CrP4 (C2/c) / vdW-DF2 / spin moment per Cr atom 1.41 μ_B